Al₂BeSiN₄ in I-42m, antisite Be on the Al sublattice | r2SCAN with HSE06 band edges (remark: further charges may be stable) | emission width at 300 K (electron capture at charge 0): 0.73 eV
Zr₄C₂ON in P2/m | r2SCAN meta-GGA | bulk modulus: 230 GPa
ZrSiTe in P4/nmm | r2SCAN+rVV10 | states at the Fermi level per eV per atom of its element (Zr 4d): 0.35 | states at the Fermi level per eV per atom of its element (Si 3p): 0.12 | states at the Fermi level per eV per atom of its element (Te 5s): 0.006 | states at the Fermi level per eV per atom of its element (Te 5p): 0.10
BaAlF₆ (barium aluminum fluoride) in R-3m | r2SCAN meta-GGA | colour CIELAB (L*): 12